First-principles data

| compound | space group | method | remark | result |
|---|---|---|---|---|
| cubic Mg₃ZnS₄ | P4̄3m | r2SCAN | - | total spin moment per formula unit 0.00 μB |
| monoclinic Li₃PaV₂S₆ | C2/m | r2SCAN | - | net magnetisation 0.00 μB per formula unit |
| hexagonal Nb₅C₄N | P6̄m2 | r2SCAN | - | magnetic moment 0.00 μB per formula unit |
| L10 FePd | - | WC | - | magnetic moment per formula unit 3.28 μB |
| rhombohedral CsBaF₃ | R3c | r2SCAN+rVV10 | - | total spin moment per formula unit 0.00 μB |
| hexagonal LaPdAs | P6₃/mmc | PBEsol | - | net moment per formula unit 0.00 μB |
| rhombohedral Ta₃C₂ | R3̄m | r2SCAN | - | magnetic moment 0.00 μB/formula unit |
| hexagonal Fe₃Se₄ | P6₃/m | LDA | another spin order may be lower | net moment per formula unit 4.52 μB |